PBEsol+DMFT at 600 K with a fixed double counting run on MnZrLuB6 in Pmma finished: magnetic-ion PDOS normalized to the total DOS at the poorer DMFT gap edge (0 when the gap is absent or determined by a wide band) = 0.00 %, mean persistent Mn moment (DMFT) = 0.20 μB
r2SCAN meta-GGA run on Na3CoO2 in P42/mnm, (100) surface, 4.6 Å film (remark: doubtful: the cells may be in different spin or electronic states, so their differences needn't come from the stated change) finished: surface energy σ = 0.51 J m-2